formula  symmetry  system  theory  mean phonon thermal conductivity κph at 300 K from the Peierls-Boltzmann equation with a learned interatomic potential [W/m-K]  lattice thermal conductivity along the most conductive direction at 300 K from the Boltzmann transport equation with a machine-learned potential [W/m-K]  smallest eigenvalue of κ_lat (ML potential, phonon BTE, T = 300 K) [W/m-K]  κph anisotropy ratio (max/min, 300 K, MLFF + BTE)  mean lattice contribution to the thermal conductivity at 300 K with all elements monoisotopic (Boltzmann equation, machine-learnt potential) [W/m-K]  MLIP-predicted mean relative line width of the phonon modes at 300 K from the Peierls-Boltzmann equation [%]
orthorhombic zinc germanium nitride (ZnGeN₂)  No. 26  temperature: 300  Boltzmann equation in PET-MAD, on a structure that the potential relaxed and DFT didn't  75.69  83.15  67.31  1.24  84.85  0.58